Simulation summary

AgYbGe [P-62m] by DFT (PBEsol) => conventional cell volume (9 atoms) 179.1 Å³